TlI-type TlBr; r2SCAN+rVV10; unit cell volume (Z = 4): 261.4 Å³
Hf2InC (R-3m); LDA; unit cell volume (hexagonal axes, 12 atoms): 201.4 Å³
Ag2Se3 (R-3m); optPBE-vdW; unit cell volume (hexagonal axes): 325.2 Å³; number of atoms in the cell: 15; volume per atom: 21.68 Å³
Sr2MnTiO6 (P4/mmm); r2SCAN+U; unit cell volume (10 atoms): 114.7 Å³
LaErNi4Ga2 (P-6m2); PET-OMat-S (machine-learned potential); unit cell volume: 137.6 Å³; number of atoms in the cell: 8
K3Co2Nb3O12 (P-62m); PBE+U; unit cell volume (Z = 1): 317.0 Å³
Na3Sc2PaSe6 (C2/m); r2SCAN; unit cell volume: 580.8 Å³; number of atoms in the cell: 24
SnHgZnTe3 (P3m1); PET-OMAD-S (machine-learned potential); unit cell volume: 208.0 Å³; number of formula units Z: 1
K4ZnAsP (R3m); r2SCAN; unit cell volume (hexagonal axes, 21 atoms): 740.8 Å³
Ti2C (R-3m); PBEsol; unit cell volume (hexagonal axes, Z = 3): 115.5 Å³
BaAg2Ga3 (P6/mmm); HSE06; unit cell volume (Z = 1): 131.1 Å³; volume per atom: 21.86 Å³
Ba2Mg2BiAsH2 (P2_1/m); PBEsol; unit cell volume (Z = 2): 380.3 Å³; volume per atom: 23.77 Å³